Simulation summary

1. monoclinic I5Rb3Tl2 [C2/m], substitutional barium on the rubidium site, lattice site 4i, frac. coords [0.2, 0, 0.8]: r2SCAN+rVV10 with HSE06 band edges (remark: further charges may be stable) full width at half maximum of the emission band at 300 K for hole capture at charge 0 0.54 eV